AgMnCrCl6 (space group No. 163) | r²SCAN+U | zz component of the Ag electric-field-gradient tensor in its principal axis system -1.43 ×10²¹ V/m² | (Vxx − Vyy)/Vzz at the Ag site 0.00 | zz component of the Mn electric-field-gradient tensor in its principal axis system 0.96 ×10²¹ V/m² | (Vxx − Vyy)/Vzz at the Mn site 0.00 | magnitude of the Mn quadrupole coupling constant 7.67 MHz | maximum manganese nuclear quadrupole resonance (NQR) frequency 2.30 MHz
Mg4SiTe6 (space group No. 9) | r²SCAN+rVV10 | zz component of the Si electric-field-gradient tensor in its principal axis system -0.54 ×10²¹ V/m² | (Vxx − Vyy)/Vzz at the Si site 0.62
ScCoNi (space group Imma) | DFT (r2SCAN) | zz component of the Sc electric-field-gradient tensor in its principal axis system -0.64 ×10²¹ V/m² | (Vxx − Vyy)/Vzz at the Sc site 0.51 | magnitude of the Sc quadrupole coupling constant 3.40 MHz | maximum scandium nuclear quadrupole resonance (NQR) frequency 0.708 MHz | zz component of the Co electric-field-gradient tensor in its principal axis system -3.00 ×10²¹ V/m² | (Vxx − Vyy)/Vzz at the Co site 0.75
Y3Ni2Ru (space group P4/mmm) | DFT (r2SCAN) | zz component of the Ni electric-field-gradient tensor in its principal axis system -0.60 ×10²¹ V/m² | (Vxx − Vyy)/Vzz at the Ni site 0.00 | magnitude of the Ni quadrupole coupling constant 2.36 MHz | maximum nickel nuclear quadrupole resonance (NQR) frequency 1.18 MHz | zz component of the Ru electric-field-gradient tensor in its principal axis system 3.70 ×10²¹ V/m² | (Vxx − Vyy)/Vzz at the Ru site 0.00
ScRhAu4 (space group No. 12) | DFT (r2SCAN) | zz component of the Sc electric-field-gradient tensor in its principal axis system 0.57 ×10²¹ V/m² | (Vxx − Vyy)/Vzz at the Sc site 0.91 | magnitude of the Sc quadrupole coupling constant 3.01 MHz | maximum scandium nuclear quadrupole resonance (NQR) frequency 0.588 MHz | zz component of the Rh electric-field-gradient tensor in its principal axis system 9.58 ×10²¹ V/m² | (Vxx − Vyy)/Vzz at the Rh site 0.14
MgAgAu4Zn2 (space group No. 166) | DFT (r2SCAN) | zz component of the Mg electric-field-gradient tensor in its principal axis system -0.06 ×10²¹ V/m² | (Vxx − Vyy)/Vzz at the Mg site 0.00 | magnitude of the Mg quadrupole coupling constant 0.305 MHz | maximum magnesium nuclear quadrupole resonance (NQR) frequency 0.092 MHz | (Vxx − Vyy)/Vzz at the Ag site 0.00
Kochi's catalyst (space group No. 12) | r²SCAN+U | zz component of the Li electric-field-gradient tensor in its principal axis system 0.059 ×10²¹ V/m² | (Vxx − Vyy)/Vzz at the Li site 0.79 | magnitude of the Li quadrupole coupling constant 0.057 MHz | maximum lithium nuclear quadrupole resonance (NQR) frequency 0.031 MHz | zz component of the Cu electric-field-gradient tensor in its principal axis system -15.6 ×10²¹ V/m² | (Vxx − Vyy)/Vzz at the Cu site 0.09
Y3MgCu8 (space group No. 160) | DFT (r2SCAN) | zz component of the Mg electric-field-gradient tensor in its principal axis system 0.07 ×10²¹ V/m² | (Vxx − Vyy)/Vzz at the Mg site 0.00 | magnitude of the Mg quadrupole coupling constant 0.342 MHz | maximum magnesium nuclear quadrupole resonance (NQR) frequency 0.103 MHz
C12H11N5O (space group No. 4) | r²SCAN+rVV10 | zz component of the O electric-field-gradient tensor in its principal axis system -24.8 ×10²¹ V/m² | (Vxx − Vyy)/Vzz at the O site 0.96 | magnitude of the O quadrupole coupling constant 15.3 MHz | maximum oxygen nuclear quadrupole resonance (NQR) frequency 4.09 MHz
ScMgZr2O (space group No. 123) | DFT (r2SCAN) | zz component of the O electric-field-gradient tensor in its principal axis system -1.36 ×10²¹ V/m² | (Vxx − Vyy)/Vzz at the O site 0.00 | magnitude of the O quadrupole coupling constant 0.840 MHz | maximum oxygen nuclear quadrupole resonance (NQR) frequency 0.252 MHz
Mg2Co3Ni (space group No. 166) | DFT (r2SCAN) | zz component of the Mg electric-field-gradient tensor in its principal axis system 0.02 ×10²¹ V/m² | zz component of the Co electric-field-gradient tensor in its principal axis system -4.05 ×10²¹ V/m² | (Vxx − Vyy)/Vzz at the Co site 0.80 | magnitude of the Co quadrupole coupling constant 41.1 MHz | maximum cobalt nuclear quadrupole resonance (NQR) frequency 8.21 MHz | zz component of the Ni electric-field-gradient tensor in its principal axis system -2.53 ×10²¹ V/m²
Cs4IrO4 (space group No. 12) | DFT (r2SCAN) | zz component of the O electric-field-gradient tensor in its principal axis system -6.94 ×10²¹ V/m² | (Vxx − Vyy)/Vzz at the O site 0.09 | magnitude of the O quadrupole coupling constant 4.29 MHz | maximum oxygen nuclear quadrupole resonance (NQR) frequency 1.29 MHz